Calculated properties

[PET-OMAD-S (machine-learned potential)] HfN2VZr in R3m, No. 160: lowest optical phonon frequency at Γ (imaginary shown as negative) = 97.09 cm-1
[r2SCAN+rVV10 with HSE06 band edges] SiO2(101) (P4_12_12)/TlInTe2(100) (I4/mcm) interface: valence band offset of the film with respect to the substrate = -3.96 eV, conduction band offset of the film with respect to the substrate = 2.68 eV
[r²SCAN] AgCo2Hf2 in P4/mbm, No. 127: a = 7.164 Å, unit-cell edge length c = 3.078 Å, volumetric mass density = 12.25 g/cm3, mean nearest-neighbour distance = 2.625 Å
[PBEsol+DMFT at 600 K] alpha-CrO4Sr2 in I4/mmm, No. 139, double counting: following, bands: pbesol, kelvin: 600: relative DMFT spectral weight of the magnetic ions at the poorer gap edge (taken as 0 for no gap or a gap set by a wide band) = 0.00 %
[r²SCAN] Lu3Pd2Ga9 in Immm: volume-normalized absorption cross section of a small nanosphere in water (400–700 nm) = 11 μm²/μm³, volume-normalized absorption cross section of a small nanosphere in water (700–1350 nm) = 3.4 μm²/μm³
[GGA-PBEsol] AsCoO4 in Pnc2, No. 30 (remark: doubtful: the gap is so narrow that the bands may be inverted): hole effective mass mh* harmonically averaged over directions = 2.813 m0
[r²SCAN] ErPt2Si2 in P4/nmm, No. 129: single-axis rms displacement u_rms (Er, 298 K) = 0.081 Å, single-axis rms displacement u_rms (Pt, 298 K) = 0.079 Å, single-axis rms displacement u_rms (Si, 298 K) = 0.079 Å
[r2SCAN+U] lanthanum hexaferrite in P6_3/mmc, No. 194: avg. Bader vol. (La) = 18.8 Å^3, avg. Bader vol. (Fe) = 8.0 Å^3, avg. Bader vol. (O) = 12.1 Å^3
[evGW0@PBEsol] Mg2KAlTe4 in I-42m: calculated Eg (direct) = 3.062 eV
[HSE] Mg2S3Zn in Cc, No. 9, In replacing Mg (In_Mg) (site 2 of 2), sublattice concentration 1/12: calculated max. energy gap near EF = 2.604 eV, calculated ε(lowest unoccupied) − ε(highest occupied) = 0.472 eV, total spin moment per cell = 1 μ_B, highest spin moment of any atom = 0.251 μ_B
[HSE] Ag2CdSe2SiTe2 in Fmm2, No. 42: calculated min. direct gap = 1.03 eV, calculated band gap with SOC = 0.90 eV
[r2SCAN+rVV10 shifted to the HSE06 gap] Rb2Pb2S3 in C2/c: static refractive index n(0) = 2.36, high-frequency relative permittivity = 5.56, RI at 589 nm = 2.56, long-wavelength birefringence = 0.197, birefringence at 589 nm = 0.253, optical absorption edge at 1 μm⁻¹ (direct transitions only) = 2.78 eV
[rVV10] GePbSe2Sn2Te2 in Pm, No. 6, +0.8% isotropic strain within the (001) plane: volume per atom = 31 A^3/atom
[r²SCAN] Ce4S22Tm11 in C2/m, No. 12, (001) facet, terminated by half a plane of S, with S and S beneath: work function φ = 4.2 eV
[r²SCAN] HfO6Pb2 in P4_2/mnm, No. 136, neutral O vacancy (V_O), oxygen chemical potential at its upper limit: defect formation energy = 2.4 eV
[r2SCAN+rVV10 shifted to the HSE06 gap] As4Ba2PaPm in P2/m, No. 10: static refractive index n(0) = 3.63, high-frequency relative permittivity = 13.2, RI at 589 nm = 3.39, long-wavelength birefringence = 0.233, birefringence at 589 nm = 0.267, optical absorption edge at 1 μm⁻¹ (direct transitions only) = 0.64 eV